Simulation summary

r2SCAN meta-GGA gives In2WO6 (space group Pnnm) a cell volume (Z = 2) of 240.1 Å³.

DFT (PBEsol) predicts that Zr3TiCo2Ge2 (space group Pm) has a cell volume of 132.3 Å³ and a number of formula units Z of 1.

PET-OMat-S (machine-learned potential) predicts that Ge4Se3S (space group Cm) has a cell volume of 470.5 Å³ and a number of formula units Z of 2.

optB86b-vdW gives PdAgNiIn (space group P3m1) a cell volume of 64.62 Å³ and a number of formula units Z of 1.

r²SCAN+rVV10 gives Pd2HgP2S2 (space group P21/c) a cell volume (Z = 2) of 291.8 Å³.

PET-OMat-S (machine-learned potential) predicts that TiPdGe (space group F-43m) has a cell volume of 211.6 Å³ and a number of formula units Z of 4.

r2SCAN meta-GGA gives Ag2CdSiTeS3 (space group Cm) a cell volume of 387.2 Å³, a number of formula units Z of 2 and a volume per atom of 24.20 Å³.

PET-OMat-S (machine-learned potential) predicts that Cs4CuAgNb2S8 (space group F222) has a cell volume (64 atoms) of 2133 Å³.

r2SCAN meta-GGA gives MoNiIrSi2 (space group P21/m) a cell volume (40 atoms) of 534.4 Å³.

PET-MAD-S 1.6+D3(BJ) (machine-learned potential) gives YAlO3 (space group R-3c) a cell volume (hexagonal axes, 30 atoms) of 300.6 Å³.

DFT (PBEsol) gives SnV2Te4 (space group C2/m) a cell volume (Z = 2) of 342.4 Å³.

SevenNet-0 (machine-learned potential) predicts that HfZrGe2O8 (space group C222) has a cell volume of 308.1 Å³ and a number of formula units Z of 2.

r²SCAN+rVV10 predicts that UO2(OH)2·H2O (space group P21/m) has a cell volume of 224.4 Å³ and a number of atoms in the cell of 20.

DFT (PBE) predicts that MgSnSeTe (space group P4/mmm) has a cell volume (4 atoms) of 109.3 Å³.

r2SCAN meta-GGA predicts that MgZrPdCu (space group F-43m) has a cell volume (16 atoms) of 268.1 Å³ and a volume per atom of 16.75 Å³.

r²SCAN+rVV10 predicts that C2H2N4O12 (space group P21/c) has a cell volume of 433.6 Å³, a number of formula units Z of 2 and a volume per atom of 10.84 Å³.

MACE-MPA-0 (machine-learned potential) predicts that Ba2GeS4 (space group Ama2) has a cell volume (28 atoms) of 846.3 Å³.

PET-OMAD-S (machine-learned potential) gives In4AsP3 (space group Cc) a cell volume of 835.0 Å³ and a number of formula units Z of 4.

r²SCAN+U predicts that GdYBi22Cu8O48 (space group P1) has a cell volume (80 atoms) of 1177 Å³.

vdW-DF3-opt2 predicts that SnGeSe2 (space group Pm) has a cell volume of 99.88 Å³ and a number of formula units Z of 1.

HSE06 hybrid DFT gives CaZn4O5 (space group I4/mmm) a cell volume of 212.8 Å³ and a number of atoms in the cell of 20.

DFT (PBEsol) gives Pb4PtO6 (space group R-3c) a cell volume (hexagonal axes, Z = 6) of 1072 Å³.

r2SCAN meta-GGA gives Cs6AuBiF2 (space group Fm-3m) a cell volume (Z = 4) of 1642 Å³.

TPSS predicts that RuCu2Ag (space group F-43m) has a cell volume (Z = 4) of 221.7 Å³.

r2SCAN meta-GGA predicts that CaO2 (space group Immm) has a cell volume (Z = 2) of 76.18 Å³.

GAM predicts that cubic CaSiO3 perovskite (space group Pm-3m) has a cell volume of 47.01 Å³ and a number of formula units Z of 1.

DFT (PBEsol) gives Ir2Bi2TeS (space group P21) a cell volume of 255.5 Å³ and a number of atoms in the cell of 12.

r2SCAN meta-GGA predicts that CdMoF6 (space group R-3) (remark: doubtful: two programs disagree under PBEsol) has a cell volume (hexagonal axes, Z = 3) of 353.7 Å³.

r2SCAN meta-GGA gives MgHf2ZrN4 (space group I4/mmm) a cell volume (Z = 2) of 182.2 Å³ and a volume per atom of 11.39 Å³.

PET-OMat-S (machine-learned potential) gives PtNiCuAl3 (space group P4mm) a cell volume (Z = 1) of 80.19 Å³.

r2SCAN meta-GGA gives Fe4GeP3 (space group Pm) a cell volume of 95.20 Å³ and a number of atoms in the cell of 8.

PET-MAD-S 1.6 (machine-learned potential) gives Fr2NiH3F (space group Fmm2) a cell volume (Z = 4) of 706.1 Å³.